Zn₀.₈₁₂₅Mg₀.₁₈₇₅O/Zn₀.₆₂₅Mg₀.₃₇₅O interface on a (0001) GaN substrate / HSE06 with spin–orbit coupling (remark: this method failed a lab check: barrier for holes) / VBO (Zn0.8125Mg0.1875O − Zn0.625Mg0.375O): 0.202 eV
Ba3 Mg2 Sr1 (No. 99) / r2SCAN / elastic tensor component C11: 24.4 GPa / elastic tensor component C12: 7.9 GPa / elastic tensor component C13: 8.2 GPa / elastic tensor component C33: 21.4 GPa / elastic tensor component C44: 10.8 GPa / elastic tensor component C66: 13.2 GPa
Co1 Ga2 Y1 (No. 65) / r2SCAN / ρ_calc: 6.66 g/cm3 / formation energy with respect to competing phases: 35 meV/atom / cohesive energy (E_coh): 4.17 eV/atom / Fermi-level density of states: 0.47 per eV per atom
Al3 C2 (No. 164) / r2SCAN / ΔE_f: -0.17 eV/atom
Pd1 Si1 Zr1 (No. 62) / WC / calculated highest occupied to lowest unoccupied eigenvalue gap: 0.000 eV
chalcopyrite MgSiP₂ / r2SCAN / m_e* (DOS): 0.35 mₑ / effective conduction band density of states (300 K): 5.3e+18 per cm³ / E_CB2 − E_CB1: 1.14 eV / hole effective mass m_h*: 0.54 mₑ / DOS effective mass m*_DOS (holes): 0.52 mₑ / effective density of states in the valence band at 300 K: 9.3e+18 per cm³
CrMnP (P-62m) / r2SCAN / modulus of rigidity: 59.2 GPa / modulus of elasticity in tension: 142 GPa / Poisson's ratio ν: 0.20 / ρ_calc: 5.60 g/cm3 / K: 79.0 GPa / A^U: 0.01
Cu2GaAsSe4 (I-42m), (100) surface, 14.2 Å film / PET-OMat-S (machine-learned potential) / surface energy: 0.48 J/m2
Ni1 Si2 Sr1 (No. 63) / r2SCAN / bulk modulus B: 90 GPa
Ge1 P4 Sn1 Zn2 (No. 5), C2 order / SevenNet-l3i5+D3(BJ) (machine-learned potential) / bulk modulus B: 71 GPa
Cs1 H5 N2 (No. 62), calcium substitutional on cesium (Ca_Cs) / r2SCAN with HSE06 band edges / donor level (+1/0) above E_v: 3.66 eV / donor ionization energy (+1/0): 0.27 eV
SmCrO3 (Pnma) / B3LYP (remark: 4f levels left out) / calculated bandgap: 4.46 eV
Pa1 Rb2 S6 Sb2 (No. 12) / r2SCAN+rVV10 / m_e* (DOS): 2.4 mₑ / effective conduction band density of states (300 K): 9.4e+19 per cm³ / E(next same-spin CB) − E(lowest CB): 0.09 eV / exchange splitting between the conduction band minima of the two spin channels: 0.02 eV / DOS effective mass m*_DOS (holes): 17 mₑ / effective density of states in the valence band at 300 K: 1.8e+21 per cm³
Al2 Li1 Nb1 O6 (No. 146) / PBEsol / ρ_calc: 4.383 g/cm3 / average nearest-neighbour interatomic distance: 1.896 Å / lattice parameter a: 4.967 Å / lattice constant c: 13.29 Å / mean Al-site bond distance (CN = 3): 1.878 Å
Cr1 Er1 O6 Te1 (No. 163) / r2SCAN+U (remark: without LO-TO splitting) / highest optical phonon frequency at Γ: 748 cm⁻¹
Bi1 O8 Si2 Zr1 (No. 119) / r2SCAN / reflection dip wavelength λ_dip: 440 nm / dip reflectance: 7 %